First-principles data

BaAg2SnS4 (I-42m) was studied in HSE06 hybrid DFT, where its unit cell volume (16 atoms) equals 405.1 Å³.

Within PBEsol+D3(BJ), orthorhombic Na₃NbSe₂Te₂ (Fmm2) is found to have a unit cell volume of 825.7 Å³ and a number of atoms in the cell of 32.

Within DFT-LDA, rhombohedral YZnSbS (R3̄m) is found to have a unit cell volume (hexagonal axes) of 553.5 Å³ and a number of atoms in the cell of 24.

trigonal SrMg₂Sb₂ (P3̄m1) was studied in r2SCAN+rVV10, where its unit cell volume (Z = 1) equals 150.2 Å³ and its volume per atom equals 30.03 Å³.

cubic CuTiF₆ (Fm3̄m) was studied in DFT (PBEsol), where its unit cell volume (32 atoms) equals 458.9 Å³.

Within r2SCAN meta-GGA, scheelite-type YVO₄ (I4₁/a) is found to have a unit cell volume of 283.9 Å³ and a number of formula units Z of 4.

antifluorite Mg2Sn (Fm-3m) was studied in PET-OMAD-S (machine-learned potential), where its unit cell volume (12 atoms) equals 305.8 Å³ and its volume per atom equals 25.49 Å³.

tetragonal CsCaP (P4/nmm) was studied in DFT-LDA, where its unit cell volume (Z = 2) equals 192.0 Å³.

AgBiSb2Te4 (Fmmm) was studied in r2SCAN+D3(BJ), where its unit cell volume equals 955.3 Å³ and its number of formula units Z equals 4.

Within r2SCAN meta-GGA, tetragonal MnFe₂CoPt₄ (P4/mmm) is found to have a unit cell volume (Z = 1) of 112.2 Å³.

MgFe3P2 (C2/m) was studied in r2SCAN meta-GGA, where its unit cell volume (Z = 6) equals 466.6 Å³.

Within MACE-MPA-0 (machine-learned potential), tetragonal MnSn₄Te₄Se (I4) is found to have a unit cell volume (20 atoms) of 608.2 Å³.